monoclinic BaAl₂SnS₆ [C2/c], at 600 K by r2SCAN+rVV10 => 50% quantile of the κL-weighted phonon frequency distribution 36 1/cm, 90% quantile of the κL-weighted phonon frequency distribution 150 1/cm
trigonal PtSeS [P3m1] by r2SCAN+rVV10 => electric field gradient Vzz at Se -8.72 ×10²¹ V/m², quadrupole asymmetry parameter for selenium 0.00, electric field gradient Vzz at S -5.36 ×10²¹ V/m², quadrupole asymmetry parameter for sulfur 0.00, modulus of the sulfur nuclear quadrupole coupling e²Qq/h 9.00 MHz, position of the highest-frequency peak in the sulfur NQR spectrum 4.50 MHz
LaIrI [P-3m1] by r2SCAN+rVV10 => 5p-projected electron count per I site in the occupied bands 5.3, occupied I 5p band centre relative to EF -3.41 eV
D03 Mn₃Si, substitutional Cr impurity at the Si site (Cr_Si), 1 in 8 by DFT-PBEsol (remark: doubtful) => density of states within about 0.4 eV of the Fermi energy 0.945 states/eV per atom
monoclinic Y₄AuTe₂Se [P2/m] by r2SCAN+rVV10 => Drude plasma energy ħΩ_p 2.66 eV, RMS Fermi velocity 3.59 ×10⁵ m/s, electrical resistivity times electron MFP 27.7 ×10⁻¹⁶ Ω m², minimum plasma energy ħω_p 2.21 eV, largest principal plasma frequency 2.89 eV, ρλ along the most favorable axis 22.6 ×10⁻¹⁶ Ω m²
tetragonal Na₂PbCoO₄ [I4̄] by r2SCAN+U => electron density-of-states effective mass 0.18 m₀, effective density of states in the conduction band at 300 K 2e+18 cm⁻³, energy separation to the opposite-spin conduction band minimum 0.13 eV, hole effective mass 3.1 m₀, valence-band density-of-states effective mass 5.8 m₀, effective valence band density of states (300 K) 3.5e+20 cm⁻³
V2Al5 [P4/mbm] by DFT-r2SCAN (remark: metallic, and in good metals electrons carry most of the heat) => B/G ratio 1.27, longitudinal elastic wave velocity (vl) 7.78 km s⁻¹, shear-wave speed cs 4.82 km s⁻¹, average elastic wave velocity vm 5.32 km s⁻¹, Debye characteristic temperature 628 K, κ_min 1.5 W/(m·K)
tetragonal Sr₄InO₅ [I4] by r2SCAN+rVV10, for the best-conducting or the mean polarisation => threshold energy for interband transitions to give ε″ = 1 (most conductive or averaged polarisation) 3.06 eV, energy of the lowest-lying plasmon mode for the most conducting or the mean polarization 1.51 eV
Ge3N4 [I-43d] by DFT-r2SCAN => root-mean-square displacement of Ge along one axis at 298 K 0.054 angstrom, root-mean-square displacement of N along one axis at 298 K 0.067 angstrom
rhombohedral CaCrAs₂ [R3̄m] by DFT-r2SCAN => average interband dielectric loss factor ε″ over the 800–2500 nm band 17
triclinic Na₂CdFeCl₆ [P1] by DFT-HSE06 => calculated smallest valence-to-conduction band separation at the same k-point 3.67 eV
SrAuBi [F-43m] by DFT-r2SCAN => bulk modulus B0 50 GPa
monoclinic NaPuCl₅ [C2/c] by r2SCAN+U => formation energy -2.0 eV per atom
monoclinic Hf₆CN₅ [C2/m] by DFT-r2SCAN => modulus of elasticity in shear 177 GPa, Young's modulus 436 GPa
monoclinic CaLa₂Y₃Te₆ [C2/m] by r2SCAN+rVV10 => 5p-projected electron count per Te site in the occupied bands 4.6, occupied Te 5p band centre relative to EF -4.31 eV
rhombohedral Ca₂Pt₃Si [R3̄m] by DFT-r2SCAN => Fermi-level density of states g(EF) in the presence of SOC 0.48 per eV per atom, atomization energy per atom with SOC 5.08 eV per atom